Simulation summary

At the Stillinger-Weber (force field) level, ZnS (P63mc) (+1% biaxial strain in the (0001) plane) shows an energy relative to the unstrained cell of 1.159 meV/atom and a mean in-plane stress, positive in tension of 0.923 GPa.
At the GGA-PBEsol level, Mg3SSe2 (#71) (+1% biaxial strain in the (001) plane) shows an energy relative to the unstrained cell of 1.704 meV/atom and a mean in-plane stress, positive in tension of 1.439 GPa.
At the PET-MAD-S 1.6 (machine-learned potential) level, MoSiGe (#153) (+0.75% biaxial strain in the (0001) plane) shows an energy relative to the unstrained cell of 1.568 meV/atom and a mean in-plane stress, positive in tension of 2.323 GPa.
According to r²SCAN, scheelite-type yttrium vanadate (#88) (+2% uniaxial strain along [001]) has an energy relative to the unstrained cell of 2.380 meV/atom and a uniaxial stress, positive in tension of 3.179 GPa.